| formula | symmetry | system | theory | remark | result |
|---|---|---|---|---|---|
| TiMo4 | R-3m | - | HSE06 | - | lowest optical phonon frequency at Γ (imaginary shown as negative) 213.2 cm⁻¹ |
| InGaZnO4 | P2/m | Li-on-Zn substitution complexed with interstitial F, an ordered alloy | HSE06 | Li_Zn–F_i(+2) can rearrange into a lower defect; Li_Zn–F_i can rearrange into a lower defect; F_i(+1) can rearrange into a lower defect; F_i can rearrange into a lower defect | complex binding energy (positive if bound) for Li_Zn (q = +1) + F_i (q = +1) ⇌ (Li_Zn-F_i) (q = +2) 0.35 eV |
| Fr3H2Cl | P-3m1 | - | r2SCAN+rVV10 | - | E_hull 22 meV per atom; density ρ 5.35 g/cc; formation energy per atom including spin-orbit coupling -0.888 eV per atom |
| VO2F | P63/m | - | HSE06, on the structure from r2SCAN | - | high-frequency dielectric constant (HSE06) 3.01 |
| KEuMo2O8 | P-1 | - | r²SCAN | - | average Bader volume of K 18.9 Å^3; average Bader volume of Eu 14.7 Å^3; average Bader volume of Mo 10.0 Å^3; average Bader volume of O 15.0 Å^3 |
| TaMoRuPt | Pmmm | - | GGA-PBEsol | - | mean density of states in a window of roughly ±0.4 eV centred on EF 0.751 states/eV per atom |
| HoAu | Cmcm | - | anisotropic Eliashberg theory in r2SCAN | - | Tc within anisotropic Migdal-Eliashberg theory at the r2SCAN level 0.2 K |
| CaLaO(BO3) | Pnma | at 300 K | r²SCAN | - | median vg (heat carriers, lowest-κ direction) 2.2 km s⁻¹ |
| SrO2 | C2/c | at 300 K | r²SCAN | - | κ_lat 3.7 W/m-K; monoisotopic lattice thermal conductivity 3.7 W/m-K; lattice thermal conductivity at a crystallite size of 100 nm 3.0 W/m-K; lattice thermal diffusivity 1.6 mm²/s; constant-volume volumetric heat capacity ρc_v 2.31 MJ/(m³ K); heat-capacity-weighted relative anharmonic linewidth (% of phonon frequency) 3.6 |
| LaCo2Cu | R-3m | - | r²SCAN | - | ρλ figure of merit along the worst transport axis 20.3 ×10⁻¹⁶ Ω m² |
| Sc5PtCu4 | P4/mmm | - | r²SCAN | metallic, and in good metals electrons carry most of the heat | B/G ratio 2.30; longitudinal sound velocity 5.02 km s⁻¹; transverse acoustic velocity 2.63 km s⁻¹; average speed of sound 2.95 km s⁻¹; Debye temperature θD 340 K; minimum lattice thermal conductivity 0.86 W/m-K |
| In2Ga13Al9N15P9 | P31m | far pair | r²SCAN | - | mean density of states in a window of roughly ±0.4 eV centred on EF 0.054 states/eV per atom |
| IrOsSbTeS2 | P2_1 | - | r2SCAN+rVV10 | - | V/N 18 Å3/atom |
| Au3SnSb2 | I4/mmm | neutral vacancy on the Au sublattice (next to 2 Sb and 4 Sn), 30-atom cell | r²SCAN | - | mean density of states in a window of roughly ±0.4 eV centred on EF 0.472 states/eV per atom |
| La5Rh2Pt2 | Cmce | - | r²SCAN | - | average Bader volume of La 22.6 Å^3; average Bader volume of Rh 27.1 Å^3; average Bader volume of Pt 32.8 Å^3 |
| Ba2NiCu | R3m | - | r²SCAN | - | density ρ 4.799 g/cc; nearest-neighbor distance averaged over all atoms 2.870 angstrom; cell length a 4.341 angstrom; c 25.25 angstrom; ⟨d⟩ from the Ni site to its 3 NNs 2.506 angstrom |
| BaMgCu2 | R-3m | on the lattice of BaMgAu2 | HSE06 | - | mean density of states in a window of roughly ±0.2 eV centred on EF 0.467 states/eV per atom; average Fermi velocity 6.643 10⁵ m/s |
| Tl2BaTcBr8 | P2/m | - | r2SCAN+rVV10 | - | theoretical band gap 1.1 eV |
| Rb2AmO4 | I4/mmm | - | r²SCAN | - | energy of cohesion 4.29 eV per atom; density ρ 6.10 g/cc; formation energy per atom including spin-orbit coupling -2.233 eV per atom |
| Al6GaSb3As4 | R3m | - | optB88-vdW | doubtful: it includes the strain energy of another functional's geometry | heat of formation -0.4 eV per atom |
| Ag2BiO3 | Pnn2 | - | Boltzmann equation in r2SCAN | - | mean relative phonon linewidth at room temperature (BTE, r2SCAN) 19.90 % |
| Nb2MoO8 | P1 | vacancy on the Mo sublattice | r2SCAN with HSE06 band edges | - | trap level Et − Ev (+2/+1) 0.38 eV; trap depth Ec − Et (+2/+1) 2.91 eV; trap level Et − Ev (-1/-2) 1.74 eV; trap depth Ec − Et (-1/-2) 1.56 eV; trap level Et − Ev (-2/-6) 2.60 eV; trap depth Ec − Et (-2/-6) 0.69 eV |
| BaMg2Pd3 | P6/mmm | - | r²SCAN | - | modulus of the magnesium nuclear quadrupole coupling e²Qq/h 10.2 MHz; highest NQR transition frequency for Mg 3.07 MHz; EFG Vzz (Pd) -9.77 ×10²¹ V/m²; Pd quadrupolar asymmetry parameter ηQ 0.41; modulus of the palladium nuclear quadrupole coupling e²Qq/h 156 MHz; highest NQR transition frequency for Pd 45.4 MHz |
| Hg2Tl6Sb | P-62m | - | r²SCAN | - | EFG Vzz (Sb) -5.05 ×10²¹ V/m²; Sb quadrupolar asymmetry parameter ηQ 0.00; modulus of the antimony nuclear quadrupole coupling e²Qq/h 66.3 MHz; highest NQR transition frequency for Sb 19.9 MHz |
| Fe4CoSi | P4/mmm | transition: Néel | r2SCAN linear response | - | Néel temperature in the mean-field approximation (linear response) 2431 K; Weiss temperature from linear-response exchange parameters 1937 K; magnon bandwidth from linear-response theory 1260 meV; spin-wave velocity (linear response) 36.3 km s⁻¹ |
| Sr2Ag2IrO6 | C2/m | - | r2SCAN shifted to the HSE06 gap | - | RI at 589 nm (along b) 2.43; real part of the refractive index at 589 nm with the electric field 30° off the a axis 2.40; principal refractive index at 589 nm (axis inclined 34° to c) 2.93 |
| B5PN2Sb2 | I-4m2 | - | HSE06 | - | theoretical smallest direct gap 0.922 eV |
| Sr2Pd3CuSn4 | P-4m2 | - | r²SCAN | - | theoretical Eg (with SOC) 0.00 eV |
| CsGaSe3 | Cc | +1.5% shear strain between [100] and [010] | r²SCAN | - | directional harmonic mean hole mass ⟨1/mh*⟩⁻¹ 1.516 m_e; strain energy 0.198 meV per atom; shearing stress 0.124 GPa |
| tetragonal TiAl3(112) deposited on monoclinic YNbO4(010), coincidence cell 2 | - | - | r2SCAN+rVV10 | - | minimum interfacial distance 1.92 angstrom; interfacial dipole energy 0.510 eV |
| P6/mmm SrAg5(10-10) on P63/mmc BaNiO3(10-10) | - | - | r2SCAN+rVV10 | this method failed a lab check: work of separation | work of separation 1.57 J/m2 |
| Sn4SbSeS2 | P2/m | - | r2SCAN+rVV10 | - | partial DOS of Sn 5s states at EF per eV and Sn atom 0.16; partial DOS of Sn 5p states at EF per eV and Sn atom 0.17; partial DOS of Sb 5s states at EF per eV and Sb atom 0.024; partial DOS of Sb 5p states at EF per eV and Sb atom 0.52; partial DOS of Se 4p states at EF per eV and Se atom 0.14; partial DOS of S 3p states at EF per eV and S atom 0.29 |